{"formula": "YbCdPb", "sg": "P-62m", "xc": "DFT (r2SCAN)", "absorptive part of the interband relative permittivity at 3 eV": 17, "absorptive part of the interband relative permittivity at 5 eV": 4.3}
{"formula": "Ti4Ru3Pt", "sg": "Pmmm", "xc": "DFT (r2SCAN)", "absorptive part of the interband relative permittivity at 0.5 eV": 65, "absorptive part of the interband relative permittivity at 0.75 eV": 36, "absorptive part of the interband relative permittivity at 1 eV": 26, "absorptive part of the interband relative permittivity at 1.25 eV": 22, "absorptive part of the interband relative permittivity at 1.5 eV": 23, "absorptive part of the interband relative permittivity at 2 eV": 26}
{"formula": "tetragonal AgPd8", "sg": "I4/mmm, No. 139", "xc": "DFT (r2SCAN)", "absorptive part of the interband relative permittivity at 0.5 eV": 82, "absorptive part of the interband relative permittivity at 0.75 eV": 51, "absorptive part of the interband relative permittivity at 1 eV": 41, "absorptive part of the interband relative permittivity at 1.25 eV": 31, "absorptive part of the interband relative permittivity at 1.5 eV": 25, "absorptive part of the interband relative permittivity at 2 eV": 18}
{"formula": "tetragonal BiCu4Sr2Sb3", "sg": "P-4m2, No. 115", "xc": "DFT (r2SCAN)", "absorptive part of the interband relative permittivity at 3 eV": 16, "absorptive part of the interband relative permittivity at 5 eV": 6.6}
{"formula": "monoclinic Au8La2Ca", "sg": "C2/m, No. 12", "xc": "DFT (r2SCAN)", "absorptive part of the interband relative permittivity at 0.5 eV": 69, "absorptive part of the interband relative permittivity at 0.75 eV": 54, "absorptive part of the interband relative permittivity at 1 eV": 46, "absorptive part of the interband relative permittivity at 1.25 eV": 30, "absorptive part of the interband relative permittivity at 1.5 eV": 27, "absorptive part of the interband relative permittivity at 2 eV": 13}
{"formula": "tetragonal Ni9MnGe2", "sg": "P4/mmm, No. 123", "xc": "DFT (r2SCAN)", "absorptive part of the interband relative permittivity at 0.5 eV": 98, "absorptive part of the interband relative permittivity at 0.75 eV": 63, "absorptive part of the interband relative permittivity at 1 eV": 59, "absorptive part of the interband relative permittivity at 1.25 eV": 42, "absorptive part of the interband relative permittivity at 1.5 eV": 40, "absorptive part of the interband relative permittivity at 2 eV": 25}
{"formula": "tetragonal AuZr", "sg": "P4/mmm, No. 123", "xc": "DFT (r2SCAN)", "absorptive part of the interband relative permittivity at 3 eV": 7.2, "absorptive part of the interband relative permittivity at 5 eV": 8.3}
{"formula": "monoclinic RhPtS4", "sg": "C2/m, No. 12", "xc": "r2SCAN+rVV10", "absorptive part of the interband relative permittivity at 0.5 eV": 6.2, "absorptive part of the interband relative permittivity at 0.75 eV": 12, "absorptive part of the interband relative permittivity at 1 eV": 21, "absorptive part of the interband relative permittivity at 1.25 eV": 19, "absorptive part of the interband relative permittivity at 1.5 eV": 13, "absorptive part of the interband relative permittivity at 2 eV": 13}